Calculated properties

Formula; Symmetry; System; Theory; Result
antifluorite Li2S; -; -; PBEsol; reciprocal of the direction-averaged inverse hole effective mass 0.698 m_0
CsLiO2; No. 63; -; r2SCAN; V/N 21.4 Å³ per atom
ScReC2; No. 160; -; r2SCAN; formation enthalpy -0.39 eV per atom
Ge2S3Br2; No. 147; -; r2SCAN+D4; formation enthalpy -0.50 eV per atom
HgFe2Se4; No. 121; -; r2SCAN+rVV10; "D_calc 6.13 g/cm^3; cohesive energy E_c 3.34 eV per atom"
LuHg2; P6/mmm; -; r2SCAN+rVV10; magnetization M 0.00 Bohr magnetons per atom
NaN3; No. 166; under 3 GPa; PBEsol; V/N 13.2 Å³ per atom
NaCuO; I4/mmm; -; r2SCAN+rVV10; "D_calc 3.88 g/cm^3; energy above the convex hull of competing phases -37 meV atom⁻¹; cohesive energy E_c 3.81 eV per atom"